[DFT-r2SCAN] Li5Ta3S10 (C2/m, monoclinic): ρ = 4.36 g/cm3, ΔE vs. competing phases = 29 meV/atom, cohesive energy per atom = 4.65 eV per atom, density of states at the Fermi energy = 0.06 per eV per atom
[revPBE] AgPt (P4/mmm, tetragonal): V/N = 16.8 Å3/atom
[HSE06 with spin-orbit coupling] zinc telluride (F-43m, cubic): theoretical band-gap energy = 2.01 eV [experiment: band gap 2.28 eV (cubic, 300 K, direct)]
[DFT-PBEsol] KPd3In2 (P6/mmm, hexagonal): ρ = 7.83 g/cm3, density of states at the Fermi energy = 0.46 per eV per atom